Simulation summary

SrMg2Bi2 [P-3m1], tellurium incorporated on the bismuth sublattice (Te_Bi), in the growth that favours it most
functional: r2SCAN+rVV10 with HSE06 band edges
formation energy ΔE_f with the Fermi level at the center of the bandgap: 0.26 eV

TiFeRuSi [F-43m], carbon incorporated on the silicon sublattice (C_Si), in the growth that favours it most
functional: r2SCAN with HSE06 band edges
formation energy ΔE_f with the Fermi level at the center of the bandgap: 5.19 eV

Bi2O3 [P-421c], interstitial Li, in the growth that favours it most
functional: r2SCAN with HSE06 band edges
formation energy ΔE_f with the Fermi level at the center of the bandgap: 0.02 eV

SrSnO3 (strontium stannate) [Imma], samarium incorporated on the strontium sublattice (Sm_Sr), in the growth that favours it most
functional: r2SCAN with HSE06 band edges
remark: further charges may be stable; The perfect crystal gains by a distortion that a defect or a carrier set off in another calculation, so it is probably unstable at 0 K, and these numbers are for the undistorted form
formation energy ΔE_f with the Fermi level at the center of the bandgap: -0.95 eV

SrSc2S4 [Pnma], scandium vacancy (V_Sc), site 4c at 0.06 0.25 0.39, in the growth that favours it most
functional: r2SCAN with HSE06 band edges
remark: further charges may be stable
formation energy ΔE_f with the Fermi level at the center of the bandgap: 1.95 eV

cubic indium(III) phosphide [F-43m], tantalum incorporated on the indium sublattice (Ta_In), in the growth that favours it most
functional: r2SCAN+rVV10 with HSE06 band edges
formation energy ΔE_f with the Fermi level at the center of the bandgap: 2.64 eV

Ag2InAlTe4 [I-4], tellurium vacancy (V_Te), in the growth that favours it most
functional: r2SCAN+rVV10 with HSE06 band edges
formation energy ΔE_f with the Fermi level at the center of the bandgap: 2.09 eV

BeGeN2 [I-42d], Ge on N's site, in equilibrium with the phases into which the crystal would decompose
functional: r2SCAN with HSE06 band edges
formation energy ΔE_f with the Fermi level at the center of the bandgap: 6.73 eV

IrPTe [Pbca], silicon incorporated on the phosphorus sublattice (Si_P), in the growth that favours it most
functional: r2SCAN with HSE06 band edges
formation energy ΔE_f with the Fermi level at the center of the bandgap: 0.45 eV

monoclinic bismuth titanate, lead incorporated on the bismuth sublattice (Pb_Bi), site 2a at 0.45 0.25 0.74, in the growth that favours it most
functional: r2SCAN with HSE06 band edges
formation energy ΔE_f with the Fermi level at the center of the bandgap: 0.06 eV

1T-zirconium(IV) sulfide [P-3m1], nickel incorporated on the zirconium sublattice (Ni_Zr), in the growth that favours it most
functional: r2SCAN+rVV10 with HSE06 band edges
remark: further charges may be stable
formation energy ΔE_f with the Fermi level at the center of the bandgap: 1.89 eV

Nb2NiRuSn2 [I-42d], ruthenium vacancy (V_Ru), in the growth that favours it most
functional: r2SCAN with HSE06 band edges
formation energy ΔE_f with the Fermi level at the center of the bandgap: 1.47 eV

UO3 (uranium(VI) oxide) [Pm-3m], uranium vacancy (V_U), in equilibrium with the phases into which the crystal would decompose
functional: r2SCAN with HSE06 band edges
remark: The perfect crystal gains by a distortion that a defect or a carrier set off in another calculation, so it is probably unstable at 0 K, and these numbers are for the undistorted form
formation energy ΔE_f with the Fermi level at the center of the bandgap: 6.33 eV

Hg2(AsO4)F [C2/c], interstitial oxygen (O_i), in equilibrium with the phases into which the crystal would decompose
functional: r2SCAN with HSE06 band edges
formation energy ΔE_f with the Fermi level at the center of the bandgap: 2.42 eV

Cu2CdGeTeS3 [Cm], iron incorporated on the copper sublattice (Fe_Cu), in the growth that favours it most
functional: r2SCAN with HSE06 band edges
formation energy ΔE_f with the Fermi level at the center of the bandgap: 0.55 eV

spinel magnesium orthogermanate, interstitial oxygen (O_i), in the growth that favours it most
functional: r2SCAN with HSE06 band edges
remark: further charges may be stable
formation energy ΔE_f with the Fermi level at the center of the bandgap: 3.99 eV